DFT results

Formula	Space group	Method	Remark	Result
amorphous Ta67Bi21Al6W6 oxide	-	r2SCAN+rVV10	a learned potential made the glass	electronic dielectric constant 4.38; static dielectric constant 22.0
Pd2Au3NiCr2	#69	DFT-PBEsol	-	mean distance from Ni to its 12 nearest neighbours 2.754 Å